DFT results

Compound & Space group & Case & Theory & Remark & Result \\
\hline
yavapaiite-type BaZr(PO4)2 & - & conduction electrons & r2SCAN+SOC & - & Seebeck coefficient α for a doping density of 1e+18/cm³ at 300 K -696 uV/K; Seebeck coefficient α for a doping density of 1e+19/cm³ at 300 K -498 uV/K; Seebeck coefficient α for a doping density of 1e+20/cm³ at 300 K -302 uV/K; Seebeck coefficient α for a doping density of 1e+21/cm³ at 300 K -115 uV/K \\
ZnCo2Se4 & Fd-3m & electrons & HSE06+SOC & - & Seebeck coefficient α for a doping density of 1e+18/cm³ at 300 K -643 uV/K; Seebeck coefficient α for a doping density of 1e+19/cm³ at 300 K -445 uV/K; Seebeck coefficient α for a doping density of 1e+20/cm³ at 300 K -251 uV/K; Seebeck coefficient α for a doping density of 1e+21/cm³ at 300 K -88 uV/K \\
trigonal Ge3Te2Se & P-3m1, #164 & hole carriers & r2SCAN+SOC & The undoped crystal's own electrons and holes change the coefficient by 10 μV/K or more up to 10¹⁸ per cm³ at 300 K, up to 10¹⁹ at 600 K and up to 10²⁰ at 900 K, and the second set's often at heavier doping and lower temperature too. Those values hang on the gap, and on giving electrons and holes the same relaxation time. r2SCAN usually makes a gap too narrow. HSE06 gives these bands a gap of 0.29 eV & Seebeck coefficient α for a doping density of 1e+18/cm³ at 300 K 163 uV/K; Seebeck coefficient α for a doping density of 1e+19/cm³ at 300 K 76 uV/K; Seebeck coefficient α for a doping density of 1e+20/cm³ at 300 K 86 uV/K \\
monoclinic Ca2MoO5 & C2, #5 & conduction electrons & HSE06+SOC & The electrons are so heavy that they may hop rather than move in bands, which the calculation assumes & Seebeck coefficient α for a doping density of 1e+18/cm³ at 300 K -740 uV/K; Seebeck coefficient α for a doping density of 1e+19/cm³ at 300 K -542 uV/K; Seebeck coefficient α for a doping density of 1e+20/cm³ at 300 K -349 uV/K; Seebeck coefficient α for a doping density of 1e+21/cm³ at 300 K -180 uV/K \\